Simulation summary

At the r2SCAN+DMFT at 600 K with no U on the anions level, TiTaN [P3m1] shows a DMFT optical spectral weight below 0.5 eV relative to band theory of 80 %, a DMFT-calculated visible light transmission (VLT) through a 10 nm layer of 21.6 %, a reflectivity at 633 nm (DMFT) of 51 % and a paramagnetic gap from the DMFT optics calculation of 0.0 eV.